Calculated properties

compound & space group & method & net spin magnetic moment including spin–orbit interaction [μB per formula unit] \\
\hline
La4AuIn3 & P4/mmm & DFT-r2SCAN & 0.00 \\
Pd5Pt5Au2 & P-1 & DFT-r2SCAN & 0.00 \\
Rh2CuSb & Fm-3m & DFT-r2SCAN & 0.22 \\
Cu2PaF8 & Fmm2 & r²SCAN+U & 1.00 \\